Calculated properties

| crystal | symmetry | theory | result |
|---|---|---|---|
| monoclinic Al2GeCl8 | C2/m | r²SCAN+rVV10 | energy above the convex hull 46 meV atom⁻¹; E_coh 3.57 eV atom⁻¹; ρ 2.30 g/cm3 |
| Ba6Sb2PI3 | C2/m | r²SCAN+rVV10 | energy above the convex hull 6 meV atom⁻¹; E_coh 3.92 eV atom⁻¹; ρ 4.71 g/cm3; energy of formation including the spin-orbit interaction -1.672 eV atom⁻¹ |